Calculated properties

With HSE06+SOC, we obtain for strontium copper indium sulfide (SrCuInS3) (P2_1/m, No. 11) an intrinsic electrical conductivity divided by the relaxation time at 900 K of 0.00024 ×10¹⁸ per Ω m s. Calculations on amorphous Mo79Ge21 with DFT (r2SCAN) (remark: a learned potential made the glass; some cells are partly ordered; this method failed its lab check) yield a combined electronic and vibrational thermal conductivity at 600 K of 11.4 W/(m K). With DFT (r2SCAN), we obtain for CuGa (C2/m) a real permittivity ε′ at 633 nm of -14 and an ε2 at 633 nm of 28. With DFT (r2SCAN), we obtain for Fe3Pd4Cu intermetallic (P4/mmm, No. 123) a net magnetic moment μ of 1.35 μB per atom. With r²SCAN+U+rVV10, we obtain for CsTiCl3 (C2/m) a modulus of elasticity in shear of 9.2 GPa, an E-modulus of 24.0 GPa, a Poisson's ratio ν of 0.30, a ρ of 3.43 g/cm³, a bulk modulus (K) of 20.1 GPa and an elastic anisotropy (universal index) of 1.6. With DFT (r2SCAN), we obtain for zinc gallium aluminum oxide (ZnGaAlO4) (Imma, No. 74) (at a temperature of 600 K) a heat-carrier mean free path (median) of 51 nm, a median vg of heat-carrying phonons of 4.1 km/s and a median τph (heat carriers) of 11 ps. With DFT (r2SCAN), we obtain for Zr2NbGe6 (C222) an incompressibility of 131 GPa. With DFT (r2SCAN), we obtain for the Mössbauer hyperfine parameters of 121Sb in Pb2TmSbO6 (R-3, No. 148) a Sb isomer shift δ (vs. InSb) of 8.42 mm/s. With BEEF-vdW, we obtain for LaSc2F3At6 (Cm, No. 8) a hole conductivity effective mass (directional harmonic mean) of 0.500 m_e. Calculations on chalcopyrite CuBS2 with AFQMC on cohesion (with the RPA's size correction) yield an AFQMC cohesive energy of 4.43 eV/atom and a correlation fraction of the cohesive energy (E_coh^corr/E_coh) of 44 %. With DFT (r2SCAN), we obtain for strontium tantalum nitride (Sr2TaN3) (Cmc2_1, No. 36) a modulus of elasticity in shear of 33.0 GPa, an E-modulus of 88.3 GPa, a Poisson's ratio ν of 0.34, a ρ of 5.86 g/cm³, a bulk modulus (K) of 88.3 GPa and an elastic anisotropy (universal index) of 0.91. With r²SCAN+U, we obtain for uranium niobium oxide (UNb2O6) (C2/m, No. 12) a separation of the two highest valence bands in the VBM spin channel of 0.02 eV. Calculations on the cubic HfB12(100)/tetragonal Ba2OTe(001) interface with r²SCAN+rVV10 (remark: this method failed a lab check: work of separation) yield a work of separation W_sep of 1.18 J/m^2. Calculations on a-In–Ga–Si–O (34.8 at.% In, 2.4 at.% Ga, 2.4 at.% Si and 60.5 at.% O) with r²SCAN+rVV10 (remark: a learned potential made the glass) yield a harmonic phonon specific heat at 100 K of 0.170 J/(g K), a harmonic phonon specific heat at 150 K of 0.245 J/(g K), a harmonic phonon specific heat at 200 K of 0.302 J/(g K), a harmonic phonon specific heat at 250 K of 0.344 J/(g K), a harmonic phonon specific heat at 300 K of 0.374 J/(g K) and a harmonic phonon specific heat at 400 K of 0.412 J/(g K). With DFT (r2SCAN), we obtain for manganese gold carbide (Mn2AuC) (P6_3/mmc, No. 194) a maximum local spin magnetic moment μ_spin within a sphere of 2.75 μB, an average spin splitting within 1 eV below the valence band maximum of 0.045 eV, an average spin splitting in the lowest 1 eV of unoccupied states of 0.052 eV, a highest degree of spin polarisation of an electric current of 0.0 % and an energy change from the most favourable altermagnetic order to the most favourable competing order of 3.8 meV per magnetic atom. Calculations on Li8GeO6 (P63cm) with DFT (r2SCAN) yield an energy above the convex hull of 4 meV atom⁻¹, a cohesive energy of the solid of 4.31 eV/atom and a ρ of 2.69 g/cm³. Calculations on BaPd3Ag9 (C2/m) with DFT (r2SCAN) yield an interband contribution to ε2 at 0.5 eV of 55, an interband contribution to ε2 at 0.75 eV of 41, an interband contribution to ε2 at 1 eV of 39, an interband contribution to ε2 at 1.25 eV of 21, an interband contribution to ε2 at 1.5 eV of 15 and an interband contribution to ε2 at 2 eV of 10. With r²SCAN with HSE06 band edges, we obtain for O-site N in calcium orthostannate (Ca2SnO4) (Imma, No. 74) (Wyckoff position 8h (0, 0.04, 0.25)) an emission bandwidth at 300 K for hole capture by a center of charge -1 of 0.60 eV. With DFT (PBEsol), we obtain for Mg2YIn3 intermetallic (Cmmm, No. 65) (remark: without LO-TO splitting) a highest optical phonon frequency at Γ of 221 cm^-1. Calculations on Se-site As in hafnium triselenide (HfSe3) (P2_1/m, No. 11) (Wyck. 2e, frac. coords [0.61, 0.25, 0.83]) with r²SCAN+rVV10 with HSE06 band edges yield a (+1/0) CTL above the VBM of 0.05 eV, a (+1/0) CTL below the CBM of 0.90 eV, a (0/-1) CTL above the VBM of 0.52 eV and a (0/-1) CTL below the CBM of 0.43 eV. With DFT (r2SCAN), we obtain for barium lead telluride (Ba2Pb5Te2) (P4/nmm, No. 129) an ωp,mid/ωp,max (principal values) of 1, a total solar absorptance of a smooth, flat surface of 39 %, a visible light transmittance of a film 10 nm thick of 33 %, a LSPR quality factor −ε′/ε″ (λ = 250 nm) of 0.22, a 250 nm reflectivity of 36 % and a difference in %R between polarizations (λ = 250 nm) of 18 points. Calculations on the hexagonal ZnO(11-20)/cubic LiBr(100) interface with r²SCAN+rVV10 with HSE06 band edges yield a VBO (ZnO relative to LiBr) of 0.06 eV and a CBO (ZnO relative to LiBr) of -3.56 eV. Calculations on vanadium gallium nitride (V4Ga2N) (I4_1/amd, No. 141) with DFT (r2SCAN) yield a real permittivity ε′ at 633 nm of 0.59 and an ε2 at 633 nm of 25. Calculations on ZrNi5Al4 intermetallic (P4/mmm, No. 123) with DFT (r2SCAN) yield a μ_0M_s of 0.034 T and a degree of spin polarisation at the Fermi energy of 2 %.